Computed values

Task: estimate the r2SCAN result for ScHfPd6 [P4/mmm].
Answer: bulk modulus 177 GPa

Q: What does r2SCAN give for PbCuYb [P6₃/mmc]?
A: The bulk modulus is 58 GPa.

Q: What does r2SCAN give for Y₂CF₂ [P3̄m1]?
A: The bulk modulus is 124 GPa.

Q: What does r2SCAN give for InCa₂ [Pnma]?
A: The bulk modulus is 30 GPa.

Task: estimate the HSE06 result for Li2MgZnH6 [R3].
Answer: bulk modulus 45 GPa

Q: What does r2SCAN give for AgCu₁₇Sc [R3m]?
A: The bulk modulus is 138 GPa.

Task: estimate the r2SCAN result for La5InS8 [I-4].
Answer: bulk modulus 66 GPa

Task: estimate the PBEsol result for SnAl₃Co₄ [P4/mmm].
Answer: bulk modulus 185 GPa

Q: What does r²SCAN+rVV10 give for ZnAg₂Br₄ [I4̄2m]?
A: The bulk modulus is 17 GPa.

Q: What does r²SCAN+rVV10 give for Po2Te3 [P3m1]?
A: The bulk modulus is 25 GPa.

Q: What does r²SCAN+U give for SnMnMgLaO₆ [Pc]?
A: The bulk modulus is 145 GPa.

Q: What does r2SCAN give for Al₈CoFe₂ [C2/m]?
A: The bulk modulus is 109 GPa.

Task: estimate the r²SCAN+rVV10 result for Sn₄CaTe₅ [I4/mmm].
Answer: bulk modulus 45 GPa

Task: estimate the r2SCAN result for IrTi₆Se₂ [P6̄2m].
Answer: bulk modulus 148 GPa

Task: estimate the vdW-DF-cx, Reuss's bound, as under hydrostatic pressure result for hcp cadmium metal.
Answer: bulk modulus 50 GPa
As measured, it has a bulk modulus of 46.7 GPa (300 K).

Q: What does r²SCAN+U give for Co3O2F4 [P-1]?
A: The bulk modulus is 128 GPa.

Task: estimate the PBEsol result for Pt₂NiIr₂ [R3̄m].
Answer: bulk modulus 305 GPa

Task: estimate the r2SCAN result for MnNiAs [Pnma].
Answer: bulk modulus 125 GPa

Q: What does r2SCAN give for FeSc₃C₄ [Immm]?
A: The bulk modulus is 171 GPa.

Task: estimate the r²SCAN+U result for iron sesquioxide (Fe₂O₃) [C2/c].
Answer: bulk modulus 172 GPa
Experimentally, Fe2O3 (R-3c) has a bulk modulus of 227 GPa.

Task: estimate the r²SCAN+rVV10 result for SnY₂Se [I4₁/amd].
Answer: bulk modulus 68 GPa

Task: estimate the PBEsol result for Na₃Sr₂CaSb₂Bi [Amm2].
Answer: bulk modulus 31 GPa

Task: estimate the PET-OMat-S (machine-learned potential) result for MnVF6 [R-3].
Answer: bulk modulus 12 GPa

Q: What does B3LYP give for huntite-type yttrium aluminum borate?
A: The bulk modulus is 196 GPa.

Task: estimate the SevenNet-0 (machine-learned potential) result for Ga2AlNAs2 [P3m1].
Answer: bulk modulus 67 GPa

Task: estimate the r2SCAN result for AuCoNb [Cmcm].
Answer: bulk modulus 178 GPa

Task: estimate the r2SCAN result for CoZr₃Hf₃As₂ [P6̄2m].
Answer: bulk modulus 139 GPa

Q: What does r2SCAN give for CaPd5 [P6/mmm]?
A: The bulk modulus is 129 GPa.

Task: estimate the r2SCAN result for In₂IrMg₈ [Immm].
Answer: bulk modulus 50 GPa

Task: estimate the GAM result for InSn₃O [Pm3̄m].
Answer: bulk modulus 46 GPa

Task: estimate the r2SCAN result for Ag₃Pd₄ [Immm].
Answer: bulk modulus 146 GPa

Q: What does MACE-MPA-0 (machine-learned potential) give for GaTi₂N [R3m]?
A: The bulk modulus is 148 GPa.
When GaTi2N (P63/mmc) is measured, the bulk modulus is 189 GPa (anvil cell compression).